First-principles data

crystal; space group; method; remark; result
As2Ga4In2PSb3; Pm; LDA; -; "cell volume 315.3 Å³; number of formula units Z 1"
ordered CuGe0.875Si0.125ON; Cm; r²SCANh; -; "cell volume 833.9 Å³; number of atoms in the cell 64"
AgIr3Ru2; P4/mmm; r²SCAN; -; "cell volume 86.80 Å³; number of atoms in the cell 6"
CN2NaRb; P2/c; r²SCAN; -; "cell volume (10 atoms) 172.8 Å³; volume per atom 17.28 Å³"
AsSeCl; P3m1; rev-vdW-DF2; -; "cell volume 72.08 Å³; number of formula units Z 1"
IrNi3V4; R-3m; r²SCAN; doubtful; "cell volume (hexagonal axes, Z = 3) 301.8 Å³; volume per atom 12.57 Å³"
Sc2ZnAl; Fm-3m; LAK; -; "cell volume 311.6 Å³; number of atoms in the cell 16"
LiAg2GaF6; P21/c; r²SCAN; -; cell volume (20 atoms) 232.4 Å³
AlCdInO4; R3m; GGA-PBE; -; "cell volume (hexagonal axes, 21 atoms) 265.8 Å³; volume per atom 12.66 Å³"
3R-WS2; R3m; r²SCAN+D3(BJ); -; cell volume (hexagonal axes, 9 atoms) 161.6 Å³
Co2EuP2; I4/mmm; r²SCAN; -; cell volume (Z = 2) 154.8 Å³
MnS; I-4m2; GGA-PBE; -; cell volume (Z = 2) 82.32 Å³
HfP6Sc3Ta2; C2/m; N12; -; "cell volume 390.5 Å³; number of atoms in the cell 24"
Al4BFGaHNa8O26Si6; P1; r²SCAN; -; "cell volume 640.3 Å³; number of formula units Z 1"
Ni3Pr2Rh; R-3m; r²SCAN; -; cell volume (hexagonal axes, 18 atoms) 302.2 Å³
Co5MgZn7; Imm2; r²SCAN; -; "cell volume 348.4 Å³; number of formula units Z 2"
ordered Hf0.5Zr0.5RuSb; P-4m2; GGA-PBEsol; -; "cell volume (6 atoms) 122.6 Å³; volume per atom 20.43 Å³"
Te2SO7; Pmn21; r²SCAN+D4; -; cell volume (Z = 2) 287.8 Å³
H2HfTe; R3m; MS-PBEl; -; cell volume (hexagonal axes, Z = 3) 163.5 Å³
BBe2F3H4; P21/c; r²SCAN+rVV10; -; cell volume (Z = 4) 391.6 Å³
full-Heusler Co2FeGa; -; GGA-PBEsol; -; cell volume (Z = 4) 178.8 Å³
AlInSe3; R3m; r²SCAN; -; cell volume (hexagonal axes, 15 atoms) 393.4 Å³
SrMgAl4; Cmmm; SevenNet-l3i5 (machine-learned potential); -; "cell volume 268.1 Å³; number of atoms in the cell 12; volume per atom 22.34 Å³"
InPdPt2; P21/m; r²SCAN; -; "cell volume 129.8 Å³; number of atoms in the cell 8; volume per atom 16.23 Å³"